La3Y3InGa2Ge3 [C2] by DFT-PBEsol → lowest optical phonon at the zone centre (negative if imaginary) 64.62 cm⁻¹
calcium magnesium selenide CaMg₂Se₃ [No. 71] by PET-OMAD-S (machine-learned potential) → lowest optical phonon at the zone centre (negative if imaginary) 90.02 cm⁻¹, mean lattice thermal conductivity at 300 K 4.085 W/(m K), mean lattice thermal conductivity at 300 K with a single isotope of each element 4.156 W/(m K)
indium nitride In₂N [No. 186], same cell size and shape as Sc₂N by PET-OMAD-S (machine-learned potential) → lowest optical phonon at the zone centre (negative if imaginary) 21.45 cm⁻¹
NiAlSb [F-43m] by SG4 → lowest optical phonon at the zone centre (negative if imaginary) 209.1 cm⁻¹
orthorhombic CuTe, +3% (001) biaxial strain by rVV10 → lowest optical phonon at the zone centre (negative if imaginary) 67.78 cm⁻¹
Ga₅P₃Se₃ [No. 25] by PET-OMAD-S (machine-learned potential) → lowest optical phonon at the zone centre (negative if imaginary) 44.94 cm⁻¹, mean lattice thermal conductivity at 300 K 8.022 W/(m K), mean lattice thermal conductivity at 300 K with a single isotope of each element 8.391 W/(m K)
Sn2CuIn [P4/mmm] by DFT-r2SCAN → lowest optical phonon at the zone centre (negative if imaginary) -64.12 cm⁻¹
Mn₃Mg₃Se₄Te₂ [No. 156] by DFT-PBEsol (remark: not the ground state) → lowest optical phonon at the zone centre (negative if imaginary) 20.90 cm⁻¹
Ba2CaO3 [C2/c] by DFT-PBEsol → lowest optical phonon at the zone centre (negative if imaginary) 45.21 cm⁻¹, mean electronic relative permittivity 4.070, long-wavelength refractive index (mean over directions) 2.017
Sr₂NaO₆I [No. 148] by PBEsol+D3(BJ) → lowest optical phonon at the zone centre (negative if imaginary) 41.83 cm⁻¹, mean electronic relative permittivity 3.489, long-wavelength refractive index (mean over directions) 1.868, birefringence (extraordinary less ordinary index) -0.003
magnesium zirconium nitride MgZr₂N [No. 160] by PET-OMat-S (machine-learned potential) → lowest optical phonon at the zone centre (negative if imaginary) 120.6 cm⁻¹
Ag₃PO₄ [No. 164], +1% [112̄0] uniaxial strain, lateral dimensions fixed by PET-OMAD-S (machine-learned potential) → lowest optical phonon at the zone centre (negative if imaginary) 49.16 cm⁻¹
potassium zinc chloride K₂ZnCl₄ [No. 139] by DFT-HSE06 → lowest optical phonon at the zone centre (negative if imaginary) 53.28 cm⁻¹
RbYS2 [P63/mmc] by DFT-HSE06 → lowest optical phonon at the zone centre (negative if imaginary) 45.35 cm⁻¹
CsSiS₃ [No. 2], +1.5% [100] uniaxial strain, lateral dimensions fixed by DFT-PBEsol → lowest optical phonon at the zone centre (negative if imaginary) 49.78 cm⁻¹, mean electronic relative permittivity 4.746, long-wavelength refractive index (mean over directions) 2.179
Ti₂Ge₂O₇ [No. 12], same cell size and shape as Ti₂Si₂O₇ by MACE-MPA-0 (machine-learned potential) → lowest optical phonon at the zone centre (negative if imaginary) -139.9 cm⁻¹
YNi₂Al₃ intermetallic [No. 191] by DFT-PBEsol → lowest optical phonon at the zone centre (negative if imaginary) 137.3 cm⁻¹
lanthanum platinum aluminum silicide La₂Pt₄Al₃Si [No. 115] by PET-OMat-S (machine-learned potential) → lowest optical phonon at the zone centre (negative if imaginary) 58.67 cm⁻¹
Mo3SSe4Te [Cm], -2.4% biaxial strain in the (100) plane by r2SCAN+D3(BJ) → lowest optical phonon at the zone centre (negative if imaginary) 87.42 cm⁻¹
zinc aluminum selenide ZnAl₂Se₄ [No. 111], uniaxial strain ε = -0.75% along [110] by PBEsol+U → lowest optical phonon at the zone centre (negative if imaginary) 80.56 cm⁻¹, mean electronic relative permittivity 6.617, long-wavelength refractive index (mean over directions) 2.572
Sr₂GeO₄ [No. 11], at p = 6 GPa by DFT-PBEsol → lowest optical phonon at the zone centre (negative if imaginary) 16.34 cm⁻¹, mean electronic relative permittivity 3.471, long-wavelength refractive index (mean over directions) 1.863
CdPt5Sb [P4/mmm] by PET-OMat-S (machine-learned potential) → lowest optical phonon at the zone centre (negative if imaginary) 62.32 cm⁻¹
orthorhombic Bi₂SiO₅ [No. 36], +1.2% [001]/[010] shear strain by DFT-r2SCAN → lowest optical phonon at the zone centre (negative if imaginary) 55.84 cm⁻¹, mean electronic relative permittivity 4.550, long-wavelength refractive index (mean over directions) 2.133
Al₂In₅P₄As₃ [No. 160] by PET-OMAD-S (machine-learned potential) → lowest optical phonon at the zone centre (negative if imaginary) 28.00 cm⁻¹
beta-InSe, -2% (0001) biaxial strain by SevenNet-l3i5+D3(BJ) (machine-learned potential) → lowest optical phonon at the zone centre (negative if imaginary) 16.37 cm⁻¹
Sc4Al3N7 [R-3m] by PET-OMat-S (machine-learned potential) → lowest optical phonon at the zone centre (negative if imaginary) 103.7 cm⁻¹, mean lattice thermal conductivity at 300 K 11.66 W/(m K), lattice thermal conductivity across the c axis at 300 K 12.67 W/(m K), lattice thermal conductivity along the c axis at 300 K 9.649 W/(m K), mean lattice thermal conductivity at 300 K with a single isotope of each element 11.66 W/(m K)
Ag3Al5 [P-6m2] by EAM (force field) → lowest optical phonon at the zone centre (negative if imaginary) 27.09 cm⁻¹
wurtzite InP [P63mc], -2.4% uniaxial strain along [11-20] by Vashishta (force field) → lowest optical phonon at the zone centre (negative if imaginary) 67.93 cm⁻¹
lutetium scandium indium nitride LuSc₂InN₄ [No. 47] by PET-OMat-S (machine-learned potential) → lowest optical phonon at the zone centre (negative if imaginary) 110.8 cm⁻¹, mean lattice thermal conductivity at 300 K 9.055 W/(m K), mean lattice thermal conductivity at 300 K with a single isotope of each element 9.059 W/(m K)
CdPb₄STe₄ [No. 166], uniaxial strain ε = +2% along [11̄00] by DFT-PBEsol → lowest optical phonon at the zone centre (negative if imaginary) 31.12 cm⁻¹
calcium indium aluminum germanide CaInAlGe₂ [No. 156] by PET-OMAD-S (machine-learned potential) → lowest optical phonon at the zone centre (negative if imaginary) 65.29 cm⁻¹
SrCaGa intermetallic [No. 129] by PET-MAD-S 1.6 (machine-learned potential) → lowest optical phonon at the zone centre (negative if imaginary) 71.39 cm⁻¹